formula & space group & case & functional & average lattice thermal conductivity at 300 K [W/m-K] & average κL at 300 K (isotopically pure) [W/m-K] & experiment \\
\hline
orthorhombic Cd₂MgS₃ & Immm, #71 & shear strain of +3% between the [010] and [001] directions & PET-OMat-S (machine-learned potential) & 1.847 & 1.853 & - \\
orthorhombic GeSi₄ & Imm2, #44 & - & PET-OMat-S (machine-learned potential) & 51.37 & 55.78 & Si0.8Ge0.2 (alloy, Fd-3m): thermal conductivity = 9 W/(m K) (298 K, bulk alloy, approximate) \\